## LaIr3Ge2 in P6/mmm, (10-10) surface, ending in half a plane of LaIr over Ge
r2SCAN meta-GGA results
workfunction: 3.33 eV

## Ba2 O6 Te1 Zn1 in Fm-3m, No. 225, at 600 K
r2SCAN meta-GGA results
median mean free path of heat carriers: 6.6 nm
median group velocity vg of the heat carriers: 3.1 km/s
median relaxation time of heat-carrying phonons: 2.3 ps

## C15H20O3 in Cc, No. 9
r²SCAN+rVV10 results
E above hull: 179 meV per atom
cohesive energy per atom: 4.69 eV per atom
D_calc: 1.36 g cm⁻³

## Br1 Cl4 Cs2 O1 Ta1 in I4mm, No. 107
HSE06+BSE results
electron–hole binding energy of the lowest direct excitonic state: 1.616 eV

## Ba1 Co2 Si2 in P2_1/c, No. 14
r2SCAN meta-GGA results
atomic volume: 18.1 Å³/atom

## Co4 Ni3 Pd3 in P3m1, No. 156, -2% uniaxial strain along [11-20]
BEEF-vdW results
magnetic moment: 0.97 μB/atom

## C19H18FNO in P2_1, No. 4
r²SCAN+rVV10 results
VB1–VB2 splitting: 0.00 eV

## La6 O12 Te1 in R-3, No. 148, at 600 K
r2SCAN meta-GGA results
lattice thermal conductivity κL in the a direction: 2.3 W/(m K)
LTC along the b-axis: 2.3 W/(m K)
κ_lat (c axis): 2.7 W/(m K)

## Ir1 Ti3 V1 in Pm-3m, No. 221
r2SCAN meta-GGA results
E_f: -0.49 eV per atom

## ordered Mg0.25Cd0.25Zn0.5S in I-42m, No. 121
r2SCAN meta-GGA results
atomic volume: 21.7 Å³/atom

## Au2 In4 Y3 in C2/m, No. 12
r2SCAN meta-GGA results
R(450 nm): 49 %
R(550 nm): 51 %
R(633 nm): 52 %
R(650 nm): 53 %

## B1 Ni2 Zn1 in C2/m, No. 12
r2SCAN meta-GGA results
magnetic moment: 0.00 μB/atom

## Na2HPO4·H2O in P-1
r2SCAN meta-GGA results
electron effective mass m*: 0.51 m₀

## Ba6 Cl2 O12 Pt1 Ru2 in P-3m1, No. 164
r²SCAN with spin–orbit coupling results
MAE density: -0.60 MJ/m³
magnetocrystalline energy: -0.83 meV per magnetic atom

## Cl6 In1 Rb1 Zn1 in P312, No. 149, on the lattice of CsZnInCl6
SevenNet-0 (machine-learned potential) results
C44: 3.76 GPa
Hill-averaged Poisson ratio: 0.330
longitudinal acoustic velocity (polycrystalline average): 2.810 km/s
S-wave velocity of the polycrystalline material: 1.415 km/s
θD from the mean sound velocity: 147.8 K

## Mo2 S4 Te2 W1 in P3m1, No. 156
r²SCAN+rVV10 results
number of 5d electrons per tungsten atom in filled states: 4.9
number of 4d electrons per molybdenum atom in filled states: 5.3
DOS-weighted average of E − EF over occupied Mo 4d states: -3.41 eV
number of 5s electrons per tellurium atom in filled states: 1.8
DOS-weighted average of E − EF over occupied Te 5s states: -11.67 eV
number of 5p electrons per tellurium atom in filled states: 4.0